When Ca2IrPd3Ga4 [P-4m2, tetragonal] is calculated with DFT (r2SCAN), the permittivity at 633 nm (ε1) is -11 and the permittivity at 633 nm (ε2) is 16.
We ran DFT (r2SCAN) on In6GaSn [P-1, triclinic] and found that its permittivity at 633 nm (ε1) is -37 and its permittivity at 633 nm (ε2) is 28.
When ScNi2RuB [P4/mmm, tetragonal] is calculated with DFT (r2SCAN), the permittivity at 633 nm (ε1) is 4.7 and the permittivity at 633 nm (ε2) is 33.
We ran DFT (r2SCAN) on Sc2RuGa3 [R-3m] and found that its permittivity at 633 nm (ε1) is -0.03 and its permittivity at 633 nm (ε2) is 15.
When TmCo3B2 [P6/mmm] is calculated with DFT (r2SCAN), the permittivity at 633 nm (ε1) is -1.6 and the permittivity at 633 nm (ε2) is 20.
When Sr3AuAl3Ge2 [P-62m] is calculated with DFT (r2SCAN), the permittivity at 633 nm (ε1) is 6.1 and the permittivity at 633 nm (ε2) is 27.
When Ca3Au2In3 [P-62m, hexagonal] is calculated with DFT (r2SCAN), the permittivity at 633 nm (ε1) is -13 and the permittivity at 633 nm (ε2) is 15.
When CaAu2In2 [P21/m, monoclinic] is calculated with DFT (r2SCAN), the permittivity at 633 nm (ε1) is -11 and the permittivity at 633 nm (ε2) is 24.
When LaPd4Al [Cmmm, orthorhombic] is calculated with DFT (r2SCAN), the permittivity at 633 nm (ε1) is -5.3 and the permittivity at 633 nm (ε2) is 18.
When SrMgGa2Si [Imm2, orthorhombic] is calculated with DFT (r2SCAN), the permittivity at 633 nm (ε1) is 10 and the permittivity at 633 nm (ε2) is 21.
We ran DFT (r2SCAN) on Ca2Zn4Ga3Ge [P-4m2] and found that its permittivity at 633 nm (ε1) is -1.2 and its permittivity at 633 nm (ε2) is 18.
We ran DFT (r2SCAN) on PrNi5 [P6/mmm] and found that its permittivity at 633 nm (ε1) is -7.4 and its permittivity at 633 nm (ε2) is 25.